Calculated properties

According to r²SCAN, tetragonal Ni$_4$Cr in I4/m has a cell volume (Z = 2) of 108.1 Å³.
At the r²SCAN level, ZrIrPd2 in P4/mmm shows a cell volume V of 63.20 Å³ and a number of atoms in the cell of 4.
At the PBEsol level, hexagonal VNaI$_3$ in P6$_3$/mmc (remark: not the ground state) shows a volume of the conventional unit cell (10 atoms) of 347.5 Å³.
At the PBEsol level, hexagonal ZnCoLa in P-62m shows a unit cell volume of 165.1 Å³ and a number of atoms in the cell of 9.
According to r²SCAN, NaAuO2 in Cmcm has a cell volume V of 234.7 Å³ and a number of formula units Z of 4.
At the r²SCAN level, tetragonal CoTa$_4$As in P4/mcc shows a unit cell volume of 193.3 Å³, a number of formula units Z of 2 and a volume per atom of 16.11 Å³.
According to r²SCAN+rVV10, monoclinic AuLaBaSe$_3$ in P2$_1$/m has a conventional cell volume (12 atoms) of 354.5 Å³ and a volume per atom of 29.54 Å³.
At the r²SCAN level, tetragonal Pd$_2$RuTa in I4/mmm shows a volume of the unit cell of 119.9 Å³ and a number of formula units Z of 2.